AgCu<sub>4</sub>Zr in F-43m; r2SCAN; compression modulus: 152 GPa
AgBS2 in Ima2; r²SCAN+rVV10; compression modulus: 58 GPa
Bi2CuPtO6 in P21/c; r2SCAN; compression modulus: 79 GPa
WNiCuAl in F-43m; r2SCAN; compression modulus: 211 GPa
BiSb3SSeTe4 in Cm; SevenNet-0+D3(BJ) (machine-learned potential); compression modulus: 38 GPa
orthorhombic MnYO<sub>3</sub>; r²SCAN+U; compression modulus: 172 GPa
BaGdO2 in R-3m; r2SCAN; compression modulus: 104 GPa
ordered PdIn<sub>0.5</sub>Al<sub>0.5</sub> in P4/mmm; PBEsol; compression modulus: 148 GPa